Simulation summary

| crystal | symmetry | functional | result |
|---|---|---|---|
| Co1 Mn1 N3 V1 | Cc, #9 | r2SCAN meta-GGA | cell volume (24 atoms) 268.1 Å³ |
| O4 Ti1 V1 | P2_1/m, #11 | MACE-MPA-0+D3(BJ) (machine-learned potential) | cell volume 200.8 Å³; number of formula units Z 2 |
| Co2 Fe1 Ni1 | C2/m, #12 | DFT (PBEsol) | cell volume 85.55 Å³; number of formula units Z 2 |
| N5 U3 | P-1, #2 | r2SCAN meta-GGA | cell volume 913.3 Å³; number of formula units Z 8 |
| K1 Pb4 Se5 | C2/m, #12 | r2SCAN+rVV10 | cell volume 580.8 Å³; number of formula units Z 2 |
| Ge2HfZrO6 | P4/mmm | SevenNet-l3i5 (machine-learned potential) | cell volume (10 atoms) 139.6 Å³ |
| BaCuSn | C2/m | PET-MAD-S 1.6 (machine-learned potential) | cell volume (Z = 4) 357.9 Å³ |
| La1 O3 Y1 | P3m1, #156 | PET-OMat-S (machine-learned potential) | cell volume 76.05 Å³; number of atoms in the cell 5 |
| C1 Co3 Hg1 | Pm-3m, #221 | MACE-MPA-0 (machine-learned potential) | cell volume (Z = 1) 56.81 Å³ |
| B1 N1 Ta3 | Pnma, #62 | r2SCAN+rVV10 | cell volume (Z = 4) 248.6 Å³ |
| Ba1 Pt1 Sb1 | P-6m2, #187 | r2SCAN+rVV10 | cell volume (Z = 1) 87.96 Å³ |
| K1 Mn1 Te2 | I-4m2, #119 | r2SCAN+rVV10 | cell volume (8 atoms) 261.8 Å³; volume per atom 32.72 Å³ |
| Na2 O3 P1 | C2/m, #12 | r2SCAN+rVV10 | cell volume (Z = 4) 306.0 Å³; volume per atom 12.75 Å³ |
| Li2HfO3 | C2/c | DFT (PBE) | cell volume 246.0 Å³; number of atoms in the cell 24 |
| Cs2 Pd1 Se2 | Immm, #71 | r2SCAN meta-GGA | cell volume 327.6 Å³; number of formula units Z 2 |
| C3 Li2 N3 Na1 O3 | Cm, #8 | MACE-MPA-0 (machine-learned potential) | cell volume (24 atoms) 316.6 Å³ |
| Mo1 S8 Ti1 W2 | Pmm2, #25 | PBE+D3(BJ) | cell volume (Z = 1) 210.0 Å³ |
| Al1 C1 N1 Zr3 | P-3m1, #164 | PET-OMAD-S (machine-learned potential) | cell volume (12 atoms) 181.5 Å³ |
| AlRuO4 | I41md | HSE06 hybrid DFT | cell volume (24 atoms) 232.8 Å³; volume per atom 9.700 Å³ |
| CaSc2PdPt | Cmcm | r2SCAN meta-GGA | cell volume 451.4 Å³; number of formula units Z 4 |
| L12 TiAl3 | Pm-3m | DFT (PBEsol) | cell volume 61.56 Å³; number of formula units Z 1 |
| O6 Ra1 Sn1 Sr1 Th1 | R3, #146 | r2SCAN+rVV10 | cell volume (hexagonal axes, 30 atoms) 477.3 Å³; volume per atom 15.91 Å³ |
| Ge1 O7 Sc2 Si1 | P2_1, #4 | SevenNet-0 (machine-learned potential) | cell volume (Z = 2) 269.0 Å³; volume per atom 12.23 Å³ |
| C1 Ge2 Si1 | R3m, #160 | GAM | cell volume (hexagonal axes, Z = 3) 206.1 Å³ |
| L12 Ni3In | - | DFT (PBE) | cell volume (4 atoms) 52.50 Å³ |
| N5 V2 Zr3 | Immm, #71 | MACE-MPA-0 (machine-learned potential) | cell volume (20 atoms) 221.4 Å³ |
| Ag2 Ba1 O4 | Cmmm, #65 | r2SCAN+rVV10 | cell volume (14 atoms) 236.0 Å³ |
| cubic CdSe | F-43m, #216 | HSE06 hybrid DFT | cell volume 231.9 Å³; number of formula units Z 4 |
| AlCu | P63/mmc | DFT (PBEsol) | cell volume (Z = 2) 52.84 Å³; volume per atom 13.21 Å³ |
| Nb5 Ti2 | C2/m, #12 | MACE-MPA-0 (machine-learned potential) | cell volume (14 atoms) 252.8 Å³ |
| In1 Ti1 Zr2 | P4/mmm, #123 | DFT (PBEsol) | cell volume 82.58 Å³; number of formula units Z 1 |
| Co1 Ni1 Si4 | P4/mmm, #123 | SevenNet-0 (machine-learned potential) | cell volume 78.55 Å³; number of formula units Z 1 |